First-principles data

orthorhombic CsSrI3 (Cmcm, No. 63)
functional: r²SCAN+rVV10
CBM effective mass: 0.60 m0

triclinic CaNbO4 (P-1, No. 2), electron transport
functional: r²SCAN + spin-orbit coupling
S at carrier concentration 1e+18 cm⁻³ and T = 900 K: -795 μV/K
S at carrier concentration 1e+19 cm⁻³ and T = 900 K: -597 μV/K
S at carrier concentration 1e+20 cm⁻³ and T = 900 K: -398 μV/K
S at carrier concentration 1e+21 cm⁻³ and T = 900 K: -202 μV/K

monoclinic Li3Lu(BO3)2 (P21/c, No. 14)
functional: r2SCAN
mean atoms-in-molecules (AIM) charge on Li: 0.90 e
mean atoms-in-molecules (AIM) charge on Lu: 2.25 e
mean atoms-in-molecules (AIM) charge on B: 2.41 e
mean atoms-in-molecules (AIM) charge on O: -1.63 e

tetragonal Ta2Si (I4/mcm, No. 140)
functional: r2SCAN
mean atoms-in-molecules (AIM) charge on Ta: 0.69 e
mean atoms-in-molecules (AIM) charge on Si: -1.37 e

monoclinic TlBa2PuO6 (C2/m, No. 12)
functional: r²SCAN+U
energy above the ground-state hull: 60 meV atom⁻¹
density: 7.53 g/cm³